Computed values

SevenNet-l3i5 (machine-learned potential) run on Co3RuNi4Si4 (Cc, monoclinic) (remark: doubtful: it relaxed to a cell whose proportions differ from the given one's by over 8%) finished: unit cell volume = 549.0 Å³, number of formula units Z = 4
PBEsol run on ordered K2S0.5Te0.5 (R-3m, rhombohedral) finished: volume of the unit cell (hexagonal axes, 18 atoms) = 691.8 Å³
r2SCAN run on Zr4GeP (P4/mcc, tetragonal) finished: unit cell volume (Z = 2) = 230.8 Å³
EAM (force field) run on TaAuAg (P4/nmm, tetragonal) finished: volume of the conventional unit cell = 104.9 Å³, number of formula units Z = 2
MACE-MPA-0 (machine-learned potential) run on Zn2Hg2SeTe3 (P3m1, trigonal) finished: unit cell volume = 254.7 Å³, number of formula units Z = 1, volume per atom = 31.84 Å³
PBEsol run on GeZr2O6 (C222, orthorhombic) finished: unit cell volume (Z = 2) = 400.1 Å³, volume per atom = 22.23 Å³
PBEsol run on ordered Sn0.25Si0.75 (R3m, rhombohedral) finished: cell volume V (hexagonal axes) = 559.8 Å³, number of atoms in the cell = 24, volume per atom = 23.33 Å³
PBEsol run on HfSnS4 (Cmmm, orthorhombic) finished: volume of the conventional unit cell (Z = 2) = 269.9 Å³
PET-OMat-S (machine-learned potential) run on InGa5P3Sb2As (Pm) finished: cell volume (Z = 1) = 301.6 Å³
r2SCAN run on Hf4Pt4InSn3 (P-43m, cubic) finished: unit-cell volume (12 atoms) = 256.6 Å³, volume per atom = 21.38 Å³
AM05 run on Cs2Hg6S7 (P42nm, tetragonal) finished: volume of the conventional unit cell (30 atoms) = 831.3 Å³
r2SCAN+rVV10 run on Ba4BiTe2Cl (I4/mmm, tetragonal) finished: unit cell volume = 672.3 Å³, number of atoms in the cell = 16
PBE+D3(BJ) run on HfTaSe4 (P2/m) finished: unit cell volume = 134.1 Å³, number of formula units Z = 1
PBE run on Sc2MnRh5B2 (P4/mbm, tetragonal) finished: unit-cell volume (Z = 2) = 269.0 Å³
r2SCAN run on ZrMn6Ge5Sb (P-6m2, hexagonal) finished: cell volume (Z = 1) = 192.3 Å³, volume per atom = 14.79 Å³
r2SCAN run on SnAs3 (R-3m, rhombohedral) finished: volume of the conventional unit cell (hexagonal axes) = 585.8 Å³, number of formula units Z = 6
HSE06+D3 run on MgGa2Se4 (R-3m) finished: unit cell volume (hexagonal axes, 21 atoms) = 485.7 Å³
r2SCAN run on NaBC (P63/mmc, hexagonal) finished: volume of the unit cell = 56.70 Å³, number of formula units Z = 2
HSE06 run on silver dicyanamide (AgC2N3) (Pnma, orthorhombic) (remark: doubtful: it relaxed to a cell whose proportions differ from the given one's by over 8%) finished: unit cell volume (24 atoms) = 433.3 Å³
PET-OMat-S (machine-learned potential) run on ordered Hf0.25Ti0.75Al2 (Cm, monoclinic) finished: unit cell volume (24 atoms) = 393.6 Å³
PBE+D3 run on α-copper(I) azide finished: unit cell volume = 412.5 Å³, number of formula units Z = 8
r2SCAN run on SrPd (Pm-3m, cubic) finished: unit cell volume = 50.86 Å³, number of atoms in the cell = 2
r2SCAN+rVV10 run on (H3O)2NaAl3F12 (P63/mmc, hexagonal) finished: unit-cell volume (48 atoms) = 493.9 Å³, volume per atom = 10.29 Å³
r2SCAN run on ErAl2Ge2 (P-3m1, trigonal) finished: cell volume = 101.3 Å³, number of formula units Z = 1, volume per atom = 20.27 Å³